Calculated properties

An arsenic-for-selenium substitution in Ba2P2Se6 (barium hexaselenodiphosphate(IV)) (P21/c) (4e (0.33, 0.52, 0.26), under optimal growth conditions for forming this defect) was studied in r²SCAN+rVV10 with HSE06 band edges, where its formation energy with Fermi level at valence band top (charge +3) equals 0.56 eV, its formation energy with Fermi level at valence band top (charge +2) equals 0.50 eV, its formation energy with Fermi level at valence band top (charge +1) equals 0.64 eV, its formation energy with Fermi level at valence band top (charge 0) equals 1.32 eV and its formation energy with Fermi level at valence band top (charge -1) equals 2.71 eV. Within r²SCAN with HSE06 band edges, a europium-for-strontium substitution in SrSiO3 (strontium metasilicate) (Pm-3m) (under the most favorable growth conditions for the defect) is found to have a formation energy with Fermi level at valence band top (charge +2) of -2.75 eV, a formation energy with Fermi level at valence band top (charge +1) of -3.07 eV, a formation energy with Fermi level at valence band top (charge 0) of 0.24 eV and a formation energy with Fermi level at valence band top (charge -1) of 5.75 eV. A zinc-on-indium antisite defect in Ag1 In1 Se3 Zn1 (Cm) (under the most favorable growth conditions for the defect) was studied in r²SCAN+rVV10 with HSE06 band edges (remark: further charges may be stable), where its formation energy with Fermi level at valence band top (charge -1) equals 0.66 eV. Within r²SCAN with HSE06 band edges, interstitial H in Al4SnO7 (Pmn21) (in the growth that favours it most) is found to have a formation energy with Fermi level at valence band top (charge +1) of -1.38 eV and a formation energy with Fermi level at valence band top (charge -1) of 5.16 eV.